| Formula | Symmetry | System | Method | Average Mössbauer isomer shift (IS) referenced to InSb [mm/s] |
|---|---|---|---|---|
| Sb11S18 | P1 | Mössbauer signal from 121Sb nuclei | r2SCAN+rVV10 | -5.09 |
| Sr2Ni3IrSb4 | P-4m2 | 121Sb Mössbauer spectrum | r2SCAN | 1.11 |
| Hf3PdSb7 | Pnma | 121Sb Mössbauer spectrum | r2SCAN | -0.18 |
| ZrTi2Pd4Sb4 | Pm | Mössbauer signal from 121Sb nuclei | r2SCAN | 1.66 |